Simulation summary

Task: estimate the r2SCAN+rVV10 shifted to the HSE06 gap result for RbRuCl6 [R-3m].
Answer: calculated excess of the optical onset over the energy gap 0.20 eV, direct optical absorption onset E_onset at 10 μm⁻¹ 2.04 eV, absorption coefficient at 589 nm from direct transitions 28 per μm and ideal solar cell efficiency η (thickness L = 0.5 μm, direct absorption) 24.0 %

Task: estimate the r2SCAN shifted to the HSE06 gap result for NdMnPO [P4/nmm] (remark: 4f levels left out).
Answer: calculated excess of the optical onset over the energy gap 0.15 eV, direct optical absorption onset E_onset at 10 μm⁻¹ 2.42 eV, absorption coefficient at 589 nm from direct transitions 7.2 per μm and ideal solar cell efficiency η (thickness L = 0.5 μm, direct absorption) 23.0 %

Task: estimate the r2SCAN+rVV10 shifted to the HSE06 gap result for K2NpPuSe4 [P2/m].
Answer: calculated excess of the optical onset over the energy gap 0.23 eV, direct optical absorption onset E_onset at 10 μm⁻¹ 2.03 eV, absorption coefficient at 589 nm from direct transitions 16 per μm and ideal solar cell efficiency η (thickness L = 0.5 μm, direct absorption) 24.6 %

Task: estimate the r2SCAN+rVV10 shifted to the HSE06 gap result for Na2CaOsCl8 [P2/m].
Answer: calculated excess of the optical onset over the energy gap 0.09 eV, direct optical absorption onset E_onset at 10 μm⁻¹ 2.48 eV, absorption coefficient at 589 nm from direct transitions 0.00 per μm and ideal solar cell efficiency η (thickness L = 0.5 μm, direct absorption) 10.7 %

Task: estimate the r2SCAN+U shifted to the HSE06 gap result for Ba3SrFe2O9 [P-3m1].
Answer: calculated excess of the optical onset over the energy gap 0.23 eV, direct optical absorption onset E_onset at 10 μm⁻¹ 2.04 eV, absorption coefficient at 589 nm from direct transitions 29 per μm and ideal solar cell efficiency η (thickness L = 0.5 μm, direct absorption) 24.4 %

Task: estimate the r2SCAN shifted to the HSE06 gap result for Ag3Mg2SbO6 [P3112].
Answer: calculated excess of the optical onset over the energy gap 1.45 eV, direct optical absorption onset E_onset at 10 μm⁻¹ 4.40 eV, absorption coefficient at 589 nm from direct transitions 0.00 per μm and ideal solar cell efficiency η (thickness L = 0.5 μm, direct absorption) 1.5 %

Task: estimate the r2SCAN+rVV10 shifted to the HSE06 gap result for C6H5CuN4O2S [P21/c].
Answer: calculated excess of the optical onset over the energy gap 0.19 eV, direct optical absorption onset E_onset at 10 μm⁻¹ 3.25 eV, absorption coefficient at 589 nm from direct transitions 0.00 per μm and ideal solar cell efficiency η (thickness L = 0.5 μm, direct absorption) 13.7 %

Task: estimate the r2SCAN+rVV10 shifted to the HSE06 gap result for ZnGaAlTe2Se2 [P1].
Answer: calculated excess of the optical onset over the energy gap 0.27 eV, direct optical absorption onset E_onset at 10 μm⁻¹ 3.01 eV, absorption coefficient at 589 nm from direct transitions 0.00 per μm and ideal solar cell efficiency η (thickness L = 0.5 μm, direct absorption) 9.3 %

Task: estimate the r2SCAN shifted to the HSE06 gap result for MgRu2O6 [P-31m].
Answer: calculated excess of the optical onset over the energy gap 0.04 eV, direct optical absorption onset E_onset at 10 μm⁻¹ 2.38 eV, absorption coefficient at 589 nm from direct transitions 1.9 per μm and ideal solar cell efficiency η (thickness L = 0.5 μm, direct absorption) 21.2 %

Task: estimate the r2SCAN shifted to the HSE06 gap result for Ba4MnN4 [P-1].
Answer: calculated excess of the optical onset over the energy gap 0.19 eV, direct optical absorption onset E_onset at 10 μm⁻¹ 0.74 eV, absorption coefficient at 589 nm from direct transitions 20 per μm and ideal solar cell efficiency η (thickness L = 0.5 μm, direct absorption) 12.6 %

Task: estimate the r2SCAN+rVV10 shifted to the HSE06 gap result for ordered Rb0.5Na0.5AgBr2 [I222].
Answer: calculated excess of the optical onset over the energy gap 1.06 eV, direct optical absorption onset E_onset at 10 μm⁻¹ 4.33 eV, absorption coefficient at 589 nm from direct transitions 0.00 per μm and ideal solar cell efficiency η (thickness L = 0.5 μm, direct absorption) 0.6 %

Task: estimate the r2SCAN+rVV10 shifted to the HSE06 gap result for Na4Ra3Sb4 [Immm].
Answer: calculated excess of the optical onset over the energy gap 0.33 eV, direct optical absorption onset E_onset at 10 μm⁻¹ 2.27 eV, absorption coefficient at 589 nm from direct transitions 9.2 per μm and ideal solar cell efficiency η (thickness L = 0.5 μm, direct absorption) 3.7 %

Q: What does r2SCAN+rVV10 shifted to the HSE06 gap give for Li2ZnSe2 [P3m1]?
A: The calculated excess of the optical onset over the energy gap is 0.11 eV, the direct optical absorption onset E_onset at 10 μm⁻¹ is 3.84 eV, the absorption coefficient at 589 nm from direct transitions is 0.00 per μm and the ideal solar cell efficiency η (thickness L = 0.5 μm, direct absorption) is 10.0 %.

Task: estimate the r2SCAN shifted to the HSE06 gap + spin-orbit coupling result for demicheleite-(I) (bismuth thioiodide).
Answer: calculated excess of the optical onset over the energy gap 0.03 eV, direct optical absorption onset E_onset at 10 μm⁻¹ 1.95 eV, absorption coefficient at 589 nm from direct transitions 15 per μm and ideal solar cell efficiency η (thickness L = 0.5 μm, direct absorption) 27.5 %

Q: What does r2SCAN shifted to the HSE06 gap give for dilead trioxide (Pb2O3) [Pnma]?
A: The calculated excess of the optical onset over the energy gap is 0.20 eV, the direct optical absorption onset E_onset at 10 μm⁻¹ is 1.82 eV, the absorption coefficient at 589 nm from direct transitions is 28 per μm and the ideal solar cell efficiency η (thickness L = 0.5 μm, direct absorption) is 27.2 %.

Task: estimate the r2SCAN+rVV10 shifted to the HSE06 gap result for La7MnCl12 [R-3].
Answer: calculated excess of the optical onset over the energy gap 0.01 eV, direct optical absorption onset E_onset at 10 μm⁻¹ 0.55 eV, absorption coefficient at 589 nm from direct transitions 21 per μm and ideal solar cell efficiency η (thickness L = 0.5 μm, direct absorption) 15.0 %